With PET-MAD-S 1.6 (machine-learned potential), we obtain for In3NP2 in P3m1 a conventional cell volume (6 atoms) of 132.4 Å³ and a volume per atom of 22.07 Å³.
Calculations on Ho2Cu(SO4)2(TeO3)2 in P-1 with r2SCAN+U yield a conventional cell volume of 277.2 Å³ and a number of formula units Z of 1.
Calculations on barium zirconate (BaZrO₃) in R3̄, no. 148 with rigid-ion Morse (force field) yield a conventional cell volume (hexagonal axes) of 505.9 Å³ and a number of formula units Z of 6.
Calculations on NbVSe₅ in P4/nmm, no. 129 with DFT-PBEsol yield a conventional cell volume of 372.0 Å³ and a number of formula units Z of 2.